Compound & Symmetry & Case & Theory & Result \\
\hline
Zr3SnH & Pm-3m & on the lattice of Ti3SnH & r2SCAN+SOC & calculated band gap 0.00 eV \\
Nb$_{8}$Co$_{2}$RhSb$_{4}$ & I-42m & - & DFT (r2SCAN) & g(E$_{F}$) 0.71 per eV per atom \\